{"formula": "LiMg11HgAu5Al6O24", "sg": "P-1, #2", "xc": "r2SCAN with independent particles and HSE06's gap, at long wavelengths", "static birefringence Δn (IPA)": 0.259, "index of refraction n(λ → ∞) at the independent-particle level": 2.23}